Calculated properties

C21H16O3 [#4] was studied in r2SCAN+rVV10, where its calculated bandgap equals 2.83 eV.